{"formula": "YPt4In", "sg": "F-43m", "xc": "r2SCAN", "theoretical fundamental gap including spin–orbit effects [eV]": 0.00}
{"formula": "Rb2AsOF5 (100)", "sg": "I4mm, tetragonal", "case": "8.9 Å thick film", "xc": "HSE06", "average nearest-neighbor distance [angstrom]": 2.024, "slab thickness between the outermost nuclei [angstrom]": 8.313, "shortest interatomic distance d_min [angstrom]": 1.653}
{"formula": "Y9Pt13", "sg": "C2/m", "xc": "r2SCAN", "worst-axis ρ_0λ [×10⁻¹⁶ Ω m²]": 32.0}
{"formula": "AgTaF6", "sg": "R-3m", "xc": "evGW@r²SCAN", "theoretical lowest direct band-gap energy E_dir [eV]": 8.656}